{"compound": "Ca3MoO6", "space_group": "P21/c", "method": "r2SCAN with independent particles and G0W0's gap", "Abbe number": 22.2, "polarization anisotropy of the absorption onset [eV]": 0.06, "ε∞ (IPA)": 4.32, "theoretical maximum solar cell efficiency for a film 500 nm thick [%]": 0.0, "absorption coefficient at 589 nm [per μm]": 0.00}